Calculated properties

formula & symmetry & system & theory & remark & result \\
\hline
Sb2O3 & Pccn & F on O's site, site 4c at 0.25 0.25 0.02 & DD-RSH-CAM & - & ε(+1/−1) − E$_{v}$ 3.05 eV; E$_{c}$ − ε(+1/−1) 0.80 eV \\
ordered MgTe$_{0.5}$Se$_{0.5}$ & P3m1 & vacancy on the Se sublattice & HSE & - & ε(+2/0) − E$_{v}$ 1.50 eV; E$_{c}$ − ε(+2/0) 1.17 eV \\
MgGa2O4 & P4122 & F on O's site, site 8d at 0.01 0.26 0.75 & HSE & further charges may be stable & ε(+1/0) − E$_{v}$ 4.71 eV; E$_{c}$ − ε(+1/0) 0.04 eV \\
Pt$_{3}$Ca$_{2}$O$_{8}$ & R-3m & Ca on the Pt site & r2SCAN with HSE06 band edges & further charges may be stable & ε(−1/−2) − E$_{v}$ 1.51 eV; E$_{c}$ − ε(−1/−2) 1.40 eV \\
ZnInGaO4 & R3m & Co on Zn's site & DD-RSH-CAM & further charges may be stable & ε(+1/0) − E$_{v}$ 2.44 eV; E$_{c}$ − ε(+1/0) 2.03 eV \\
Au$_{2}$O$_{3}$ & Fdd2 & vacancy on the Au sublattice & r2SCAN with HSE06 band edges & further charges may be stable & ε(+1/0) − E$_{v}$ 0.94 eV; E$_{c}$ − ε(+1/0) 1.57 eV; ε(0/−1) − E$_{v}$ 1.47 eV; E$_{c}$ − ε(0/−1) 1.05 eV; ε(−1/−2) − E$_{v}$ 1.90 eV; E$_{c}$ − ε(−1/−2) 0.62 eV \\
TaGaSr$_{2}$O$_{6}$ & I4/m & substitutional Ho impurity at the Sr site & HSE & further charges may be stable; 4f levels left out & ε(+1/0) − E$_{v}$ 5.06 eV; E$_{c}$ − ε(+1/0) 0.60 eV \\
Ti2Pt2SnSi & Pm & As on Si's site, site 1b at 0.62 0.5 0.37 & r2SCAN with HSE06 band edges & further charges may be stable & ε(+1/0) − E$_{v}$ 1.42 eV; E$_{c}$ − ε(+1/0) 0.02 eV \\
HfGe$_{2}$O$_{6}$ & C2/c & substitutional Mn impurity at the Hf site & HSE & - & ε(0/−1) − E$_{v}$ 2.36 eV; E$_{c}$ − ε(0/−1) 3.60 eV; ε(−1/−2) − E$_{v}$ 4.00 eV; E$_{c}$ − ε(−1/−2) 1.97 eV \\
2H-WS$_{2}$ & - & substitutional Cl impurity at the S site paired with a substitutional N impurity at the S site & HSE & at or just beyond a band edge in HSE06 & ε(0/−1) − E$_{v}$ 1.58 eV; E$_{c}$ − ε(0/−1) -0.07 eV \\
WZ InAs & - & vacancy on the As sublattice & DD-RSH-CAM & - & ε(+1/0) − E$_{v}$ 0.56 eV; E$_{c}$ − ε(+1/0) 0.00 eV \\
ordered Cd$_{0.5}$Zn$_{0.5}$Te & Cm & vacancy on the Zn sublattice, 2a site at (0.49, 0, 0.49) & HSE & - & ε(+2/0) − E$_{v}$ 0.24 eV; E$_{c}$ − ε(+2/0) 1.59 eV \\
SnCaF$_{6}$ & R-3 & H at an interstitial site & HSE & further charges may be stable & ε(+1/−1) − E$_{v}$ 6.35 eV; E$_{c}$ − ε(+1/−1) 1.80 eV \\
LaAs$_{2}$ & P2$_{1}$/c & substitutional Te impurity at the As site, 4e site (0.46, 0.15, 0.67) & r2SCAN+rVV10 with HSE06 band edges & - & ε(+1/0) − E$_{v}$ 0.26 eV; E$_{c}$ − ε(+1/0) 0.14 eV; ε(0/−1) − E$_{v}$ 0.26 eV; E$_{c}$ − ε(0/−1) 0.14 eV \\
HgAg$_{2}$SiS$_{4}$ & Pmn2$_{1}$ & H at an interstitial site & r2SCAN with HSE06 band edges & - & ε(+1/−1) − E$_{v}$ 1.36 eV; E$_{c}$ − ε(+1/−1) 0.29 eV \\
diamond cubic Si & Fd-3m & P substitutional paired with a Sb substitutional & HSE & - & ε(+2/+1) − E$_{v}$ 0.72 eV; E$_{c}$ − ε(+2/+1) 0.42 eV; ε(+1/0) − E$_{v}$ 0.77 eV; E$_{c}$ − ε(+1/0) 0.38 eV \\
parawollastonite (CaSiO$_{3}$) & P2$_{1}$/c & native O interstitial & HSE & - & ε(+2/+1) − E$_{v}$ 0.55 eV; E$_{c}$ − ε(+2/+1) 6.16 eV; ε(+1/0) − E$_{v}$ 1.25 eV; E$_{c}$ − ε(+1/0) 5.46 eV; ε(0/−1) − E$_{v}$ 3.35 eV; E$_{c}$ − ε(0/−1) 3.36 eV \\
ordered Mg$_{0.5}$Zn$_{0.5}$S & Pmc2$_{1}$ & vacancy on the S sublattice, 2a site at (0, 0.17, 0.39) & HSE & - & ε(+2/0) − E$_{v}$ 2.20 eV; E$_{c}$ − ε(+2/0) 1.68 eV; ε(0/−1) − E$_{v}$ 3.50 eV; E$_{c}$ − ε(0/−1) 0.38 eV; ε(−1/−2) − E$_{v}$ 3.82 eV; E$_{c}$ − ε(−1/−2) 0.07 eV \\
AlScO$_{3}$ perovskite & - & native Sc interstitial & HSE & further charges may be stable & ε(+2/+1) − E$_{v}$ 4.79 eV; E$_{c}$ − ε(+2/+1) 1.78 eV \\
InZnAgSe$_{3}$ & Cm & substitutional N impurity at the Se site, 2a site at (0.18, 0, 0.94) & DD-RSH-CAM & - & ε(0/−1) − E$_{v}$ 0.11 eV; E$_{c}$ − ε(0/−1) 1.24 eV \\
Sm3Au3Bi4 & I-43d & Zr on Sm's site & DD-RSH-CAM & 4f levels left out & ε(+1/0) − E$_{v}$ 0.60 eV; E$_{c}$ − ε(+1/0) 0.00 eV \\
a-Al$_{0.25}$Si$_{0.125}$O$_{0.625}$ & - & substitutional As impurity at the Al site, mean value for the sites sampled & r²SCAN & the same calculation in HSE06 failed its lab check; a learned potential made the glass & ε(+2/+1) − E$_{v}$ 1.36 eV; ε(+1/0) − E$_{v}$ 0.82 eV; ε(0/−1) − E$_{v}$ 3.72 eV; ε(+2/0) − E$_{v}$ 1.09 eV \\
bodieite (Bi$_{2}$SO$_{10}$Te$_{2}$) & - & substitutional N impurity at the O site, site (0.2, 0.39, 0.01), multiplicity 8, Wyckoff letter f & DD-RSH-CAM & - & ε(+3/+2) − E$_{v}$ 2.48 eV; E$_{c}$ − ε(+3/+2) 3.63 eV; ε(+2/−1) − E$_{v}$ 2.49 eV; E$_{c}$ − ε(+2/−1) 3.62 eV \\
delafossite AgInO2 & R-3m & In on Ag's site & r2SCAN with HSE06 band edges & further charges may be stable & ε(+2/+1) − E$_{v}$ 0.65 eV; E$_{c}$ − ε(+2/+1) 0.97 eV; ε(+1/0) − E$_{v}$ 1.19 eV; E$_{c}$ − ε(+1/0) 0.43 eV \\